Simulation summary

Formula  Symmetry  Theory  Remark  Magnetic moment per formula unit [μB]
L12 PtNi3  Pm-3m  PBEsol  -  2.39
W9Si18N36F  P3m1  r2SCAN  -  0.00
Tl3VO4  Imm2  r²SCAN+rVV10  -  0.00
MnCoB2  Pmn21  PBE  other calculations of this phase find no net moment  1.98
Ti$_4$VSi$_3$  #140  r²SCAN+rVV10  -  0.00
Mn2Ni3Cu  P4/mmm  PBEsol+SOC  -  0.00
Zr$_2$Tc$_2$C$_3$  #12  r2SCAN  -  0.00
K$_3$LiBe$_2$F$_8$  #164  r2SCAN  -  0.00
Pb$_2$MnO$_3$F  #129  r2SCAN  another spin order may be lower  4.00
Cs2Pd2Sb  R-3m  r²SCAN+rVV10  the magnetic order is undecided  0.4
BaMg$_2$Mo$_3$O$_{12}$  #198  r²SCAN+U  -  0.00
Ge2NiCl6  P-3  HSEsol  another spin order may be lower  2.00
Zr$_3$C$_2$As$_2$  #194  r2SCAN  -  0.00
Mg2Cr3O8  P63mc  r2SCAN  -  5.99
AgGaSiTe$_4$  #7  r2SCAN  -  0.00
double perovskite Ba$_2$NiWO$_6$  -  r²SCAN+rVV10  -  0.00
alpha-cadmium sulfate  -  rev-vdW-DF2  -  0.00
TiRuGe$_2$O$_8$  #44  PBEsol  another spin order may be lower  1.62
Ta$_4$Co$_6$RhCu  #8  PBEsol  another spin order may be lower  2.20
Sc$_2$S$_3$  #148  r2SCAN  -  0.00
Ba$_2$AgScO$_4$  #123  r2SCAN  -  0.00
PtAs  P-3m1  r2SCAN  -  0.00
monoclinic BiScO$_3$  -  HSE06  -  0.00
ZnGe2P2  P1  r2SCAN  -  0.00